Within SevenNet-l3i5 (machine-learned potential), orthorhombic perovskite SrNbO<sub>3</sub> (remark: doubtful) is found to have a volume of the unit cell of 271.6 Å³ and a number of atoms in the cell of 20.
Within r²SCAN, La<sub>2</sub>RhPt<sub>3</sub>Si<sub>4</sub> [P-4m2] is found to have a volume of the unit cell of 180.4 Å³ and a number of atoms in the cell of 10.
TiNiSi<sub>2</sub> [P4/mmm] was studied in GGA-PBEsol, where its volume of the unit cell equals 49.73 Å³ and its number of formula units Z equals 1.
Within r²SCAN, CuAg<sub>5</sub> [Cm] is found to have a volume of the unit cell of 197.0 Å³ and a number of formula units Z of 2.
Within GGA-PBEsol, Zr<sub>2</sub>P<sub>2</sub>S [I4/mmm] is found to have a volume of the unit cell (Z = 2) of 294.5 Å³.
Pa<sub>2</sub>CN [P4/mmm] was studied in r²SCAN, where its volume of the unit cell equals 63.24 Å³ and its number of atoms in the cell equals 4.
TiMoS<sub>4</sub> [P-6m2] was studied in PBE+D3(BJ), where its volume of the unit cell (6 atoms) equals 106.4 Å³ and its volume per atom equals 17.73 Å³.
Within GGA-PBEsol, Rh5Pt [P4/mmm] is found to have a volume of the unit cell (6 atoms) of 82.54 Å³ and a volume per atom of 13.76 Å³.